Cs2Te (space group Cmcm) / r2SCAN / unit cell volume (Z = 8) 1344 Å³
Gd2Y3P4 (space group C2/m) / r2SCAN / unit cell volume 453.2 Å³ / number of atoms in the cell 18 / volume per atom 25.18 Å³
B5PAsSb3 (space group R3m) / r2SCAN+rVV10 / unit cell volume (hexagonal axes) 474.1 Å³ / number of formula units Z 3
Lu4GeC2Sb (space group P-6m2) / r2SCAN+rVV10 / unit cell volume 154.5 Å³ / number of atoms in the cell 8 / volume per atom 19.31 Å³
MgZn5S5Se (space group P3m1) / PBEsol / unit cell volume (12 atoms) 243.1 Å³
Ca2RhCu3 (space group R-3m) / r2SCAN / unit cell volume (hexagonal axes) 302.6 Å³ / number of formula units Z 3
Zr2Si5C7 (space group R3m) / PET-OMat-S (machine-learned potential) / unit cell volume (hexagonal axes) 511.3 Å³ / number of atoms in the cell 42
TiSi3O8 (space group Cmmm) / vdW-DF2 / unit cell volume (Z = 2) 216.5 Å³
KNa3NiO3 (space group Cc) / PBE+U / unit cell volume 518.1 Å³ / number of formula units Z 4
LiZrPtGa (space group F-43m) / r2SCAN+D3(BJ)-ATM / unit cell volume (16 atoms) 248.8 Å³
La3AlSn3 (space group Cmcm) / r2SCAN / unit cell volume 852.6 Å³ / number of formula units Z 4
Tl2Sn2TaO5 (space group P4mm) / r2SCAN / unit cell volume (Z = 8) 1463 Å³
VSbO2Cl (space group P21/m) / r2SCAN+U / unit cell volume 159.3 Å³ / number of atoms in the cell 10
Ta8VMo (space group Cm) / PBEsol / unit cell volume (Z = 2) 339.2 Å³ / volume per atom 16.96 Å³
BaAg8Se6 (space group R-3) / r2SCAN+rVV10 / unit cell volume (hexagonal axes) 1102 Å³ / number of formula units Z 3 / volume per atom 24.49 Å³
SrSn2S3 (space group C2/m) / AM05 / unit cell volume (Z = 2) 301.4 Å³ / volume per atom 25.11 Å³